Simulation summary

Calculations on RbAm2F8 in C2/m with r²SCAN yield a DOS at EF with SOC of 0.96 per eV per atom. With r²SCAN, we obtain for LaPtGa5 in P4/mmm a DOS at EF with SOC of 0.40 per eV per atom. Calculations on SrScPt in P4/nmm with r²SCAN yield a DOS at EF with SOC of 0.80 per eV per atom. Calculations on ZrPt6Ga in P4/mmm with r²SCAN yield a DOS at EF with SOC of 0.50 per eV per atom. With r²SCAN, we obtain for Sr2Pt2Al in C2/c a DOS at EF with SOC of 0.22 per eV per atom. Calculations on CuPtO4 in P21/c with r²SCAN yield a DOS at EF with SOC of 0.35 per eV per atom and an E_coh (SOC) of 3.91 eV/atom. Calculations on SrBi3 in Immm with r2SCAN+rVV10 yield a DOS at EF with SOC of 0.62 per eV per atom. Calculations on CuIn3As2Te2 in P-4m2 with r2SCAN+rVV10 yield a DOS at EF with SOC of 0.00 per eV per atom. Calculations on Ta3Mn8In in P3m1 with r²SCAN yield a DOS at EF with SOC of 0.67 per eV per atom. Calculations on Na3PaTi2Te6 in C2/m with r2SCAN+rVV10 yield a DOS at EF with SOC of 0.12 per eV per atom. Calculations on Ti12AlSn3 in Pmmm with r²SCAN yield a DOS at EF with SOC of 0.79 per eV per atom. Calculations on Ca4HfNb3N8 in R-3m with r²SCAN yield a DOS at EF with SOC of 0.30 per eV per atom and an E_coh (SOC) of 5.96 eV/atom. With r²SCAN, we obtain for BaIr4In6 in I-42m a DOS at EF with SOC of 0.72 per eV per atom. Calculations on MnPd4Au in Cmmm with r²SCAN yield a DOS at EF with SOC of 0.61 per eV per atom. With r²SCAN, we obtain for Ti3Ta2Al3 in Immm a DOS at EF with SOC of 0.72 per eV per atom and an E_coh (SOC) of 5.28 eV/atom. Calculations on Tl3Pu2ZrS6 in C2/m with r2SCAN+rVV10 yield a DOS at EF with SOC of 0.45 per eV per atom.